First-principles data

CsMg4As3 (space group P4/mmm) by DFT-PBEsol => lowest zone-centre optic mode frequency (negative when imaginary) 37.73 cm^-1, α_V/3 (300 K) 21.24 10⁻⁶/K, macroscopic Grüneisen parameter at 300 K 1.178, C_p(300 K) 190.56 J/(mol K), entropy at 298.15 K 281.36 J/(mol K)
Cs2CdBr2Cl2 (space group I4/mmm, tetragonal) by r2SCAN+rVV10 => heat capacity at 50 K and constant volume 102.9 J/(mol K), heat capacity at 100 K and constant volume 146.3 J/(mol K), heat capacity at 200 K and constant volume 165.9 J/(mol K), heat capacity at 298 K and constant volume 170.8 J/(mol K), heat capacity at 600 K and constant volume 173.6 J/(mol K), heat capacity at 1000 K and constant volume 174.3 J/(mol K)
C2H5Cl3O (space group Pca2_1, orthorhombic) by r2SCAN+rVV10 => phonon entropy S_ph(50 K) 43 J/(mol K), phonon entropy S_ph(100 K) 92 J/(mol K), phonon entropy S_ph(200 K) 163 J/(mol K), phonon entropy S_ph(298 K) 212 J/(mol K), phonon entropy S_ph(600 K) 324 J/(mol K), phonon entropy S_ph(1000 K) 428 J/(mol K)
Mg14HfZn (space group Amm2) by DFT-r2SCAN => E_hull 66 meV per atom, E_coh 1.95 eV atom⁻¹, total DOS at the Fermi energy 0.40 per eV per atom, bare Sommerfeld coefficient 15.2 mJ/(mol K²), calculated density 2.80 g/cm3, E_form (SOC) 0.035 eV atom⁻¹
Ti3Rh2Si3 (space group Cmcm) by DFT-r2SCAN => E_hull 53 meV per atom, E_coh 5.78 eV atom⁻¹, total DOS at the Fermi energy 0.66 per eV per atom, bare Sommerfeld coefficient 12.48 mJ/(mol K²), calculated density 6.13 g/cm3
Mg3HgSe4 (space group P-43m, cubic) by DFT-PBEsol => lowest zone-centre optic mode frequency (negative when imaginary) 38.51 cm^-1, average high-frequency dielectric constant 6.133, α_V/3 (300 K) 3.761 10⁻⁶/K, macroscopic Grüneisen parameter at 300 K 0.380, C_p(300 K) 186.72 J/(mol K), entropy at 298.15 K 298.80 J/(mol K)
Cu2NiF5 (space group Cmcm, orthorhombic) by r2SCAN+U => E_hull 122 meV per atom, total DOS at the Fermi energy 0.33 per eV per atom, bare Sommerfeld coefficient 6.32 mJ/(mol K²), calculated density 4.55 g/cm3
Yb3SbBr3 (space group Pm-3m) by r2SCAN+rVV10 => E_hull 17 meV per atom, E_coh 3.82 eV atom⁻¹, total DOS at the Fermi energy 0.09 per eV per atom, bare Sommerfeld coefficient 1.47 mJ/(mol K²), calculated density 6.82 g/cm3, E_form (SOC) -1.785 eV atom⁻¹
MgAg14In (space group Amm2, orthorhombic) by DFT-r2SCAN => E_hull 16 meV per atom, E_coh 2.80 eV atom⁻¹, total DOS at the Fermi energy 0.32 per eV per atom, bare Sommerfeld coefficient 12.2 mJ/(mol K²), calculated density 9.70 g/cm3
T′-La2CuO4 by PBEsol+DMFT => Sommerfeld coefficient γ 2.821 mJ/(mol K²)
Sr2LaMn3O9 (space group C2/c, monoclinic) by r2SCAN+U => E_hull 3 meV per atom, total DOS at the Fermi energy 0.009 per eV per atom, bare Sommerfeld coefficient 0.3 mJ/(mol K²), calculated density 6.07 g/cm3
Ca3Ni6Sb4As2 (space group Immm, orthorhombic) by DFT-r2SCAN => E_hull 33 meV per atom, E_coh 3.93 eV atom⁻¹, total DOS at the Fermi energy 0.48 per eV per atom, bare Sommerfeld coefficient 17.1 mJ/(mol K²), calculated density 6.52 g/cm3, E_form (SOC) -0.588 eV atom⁻¹